crystal  space group  theory  result
niobium digermanide  I4/mmm, No. 139  HISS+SOC  volume of the conventional unit cell (Z = 2) 95.21 Å³; volume per atom 15.87 Å³
Sn₂GePb  P3m1, No. 156  SCAN  volume of the conventional unit cell (Z = 1) 132.8 Å³
LiMg₂Tl  Fm3̄m, No. 225  r²SCAN  volume of the conventional unit cell 329.8 Å³; number of formula units Z 4
Ba₂MgS₂I₂  I4/mmm, No. 139  HSE06  volume of the conventional unit cell (14 atoms) 447.1 Å³
LiCuGa2Se4  I-42m  OFR2  volume of the conventional unit cell 349.5 Å³; number of formula units Z 2
MnCoGe  P6₃/mmc, No. 194  PBEsol  volume of the conventional unit cell (6 atoms) 70.26 Å³
TaSi₂C₃  P3m1, No. 156  PBEsol  volume of the conventional unit cell 69.66 Å³; number of formula units Z 1
Ag₂ZnBr₄  I4̄, No. 82  HSE06  volume of the conventional unit cell (14 atoms) 436.9 Å³